Simulation summary

DFT-r2SCAN run on CsNaLaF5 (C2/c) finished: heat of formation = -3.62 eV/atom
r2SCAN+rVV10 run on BaBiSbTe (R3m) finished: heat of formation = -0.88 eV/atom
DFT-r2SCAN run on Pt5Cu2Ga (Pbam) finished: heat of formation = -0.32 eV/atom
DFT-HSE06 run on NiWTe (P3m1) (remark: doubtful: it includes the strain energy of another functional's geometry) finished: heat of formation = 0.74 eV/atom
DFT-r2SCAN run on Y3ThP4 (Cmmm) finished: heat of formation = -1.85 eV/atom
MACE-MPA-0+D3(BJ) (machine-learned potential) run on ordered Mg0.5Zn0.5S (P3m1) finished: heat of formation = -1.18 eV/atom
r2SCAN+U run on Mg2Fe3O8 (C2/m) finished: heat of formation = -1.78 eV/atom
DFT-HSE06 run on Ag3Co (I4/mmm) (remark: not the ground state) finished: heat of formation = 0.07 eV/atom
r2SCAN+D3(BJ) run on PdHBr6 (C2/m) finished: heat of formation = -0.34 eV/atom
r2SCAN+rVV10 run on Rb3SbS3 (P213) finished: heat of formation = -1.17 eV/atom
r2SCAN0 run on millerite (nickel(II) sulfide) (R3m) finished: heat of formation = -0.72 eV/atom; vs experimental value: formation enthalpy = -82 kJ/mol (millerite, 298.15 K)
DFT-r2SCAN run on AgMg2AlO4 (I-42m) finished: heat of formation = -2.46 eV/atom
DFT-PBE run on LTB (Li2B4O7) (I4_1cd) finished: heat of formation = -2.42 eV/atom; vs experimental value: formation enthalpy = -3363.9 kJ/mol
DFT-PBEsol run on CaMgSbH (P-6m2) finished: heat of formation = -0.58 eV/atom
DFT-r2SCAN run on Ru2PdGa3 (P4/mmm) finished: heat of formation = -0.46 eV/atom
DFT-HSE06 run on In2AlP2As (Cm) finished: heat of formation = -0.45 eV/atom
DFT-r2SCAN run on ordered Cs0.25Rb0.75Au (R-3m) finished: heat of formation = -0.27 eV/atom
DFT-PBEsol run on Fe3Se4 (Fd-3m) (remark: not the ground state) finished: heat of formation = -0.18 eV/atom; vs experimental value: Fe3Se4 (C2/m): formation enthalpy = -212.2 kJ/mol
PET-OMAD-S (machine-learned potential) run on ordered SnS0.8Se0.2 (R-3m) finished: heat of formation = -0.46 eV/atom
DFT-HSE06 run on Ta2NF7 (C2/m) finished: heat of formation = -2.94 eV/atom
DFT-r2SCAN run on MnCoGe2 (Cmcm) finished: heat of formation = -0.01 eV/atom
DFT-r2SCAN run on CsCo2P2 (I4/mmm) finished: heat of formation = -0.59 eV/atom
DFT-HSE06 run on La2Sc4P2S (Cm) (remark: doubtful: it includes the strain energy of another functional's geometry) finished: heat of formation = -1.17 eV/atom
DFT-r2SCAN run on ScNiC2 (P4/nmm) finished: heat of formation = -0.37 eV/atom
r2SCAN+rVV10 run on PdZr6Cl15 (Im-3m) finished: heat of formation = -1.97 eV/atom
r2SCAN+rVV10 run on Lu(SeO3)F (P-1) finished: heat of formation = -2.58 eV/atom
DFT-r2SCAN run on Sr3Pd2Ge4 (C2/m) finished: heat of formation = -0.75 eV/atom
DFT-r2SCAN run on Ca4PdZn (P4/mmm) finished: heat of formation = -0.32 eV/atom
DFT-r2SCAN run on Zn2SnSe4 (I-42m) finished: heat of formation = -0.65 eV/atom
DFT-r2SCAN run on CsTl(SeO4)2 (R-3) finished: heat of formation = -0.98 eV/atom
DFT-r2SCAN run on Ba2SrFeN3 (P-3) finished: heat of formation = -0.75 eV/atom
DFT (LDA) run on Co4Al3Sn (P4/mmm) finished: heat of formation = -0.47 eV/atom